Simulation summary

| Compound | Symmetry | Theory | Remark | Result |
|---|---|---|---|---|
| AlCrLa2O6 | P4/mmm | r²SCAN | not the ground state | cell volume 112.5 Å³; number of atoms in the cell 10; volume per atom 11.25 Å³ |
| SbSc4Se2Te | P2/m | r²SCAN | - | unit cell volume (Z = 1) 182.5 Å³ |
| CaLa2O6Sn | R-3 | r²SCAN | - | unit cell volume (hexagonal axes, Z = 3) 436.4 Å³ |
| Ag2SiSe3 | P21/c | r²SCAN | - | volume of the unit cell (Z = 4) 585.1 Å³ |
| B2Ni4PdPt | Amm2 | r²SCAN | - | unit cell volume (16 atoms) 165.4 Å³; volume per atom 10.34 Å³ |
| Na2Ni5O10 | C2/m | r2SCAN+U | - | unit cell volume 384.2 Å³; number of atoms in the cell 34 |
| AlFe2O6Sb | R3 | PET-OMat-S (machine-learned potential) | - | cell volume (hexagonal axes) 321.7 Å³; number of atoms in the cell 30; volume per atom 10.72 Å³ |
| TiNb2AlC2 | P63/mmc | MS1 | - | cell volume (12 atoms) 156.5 Å³ |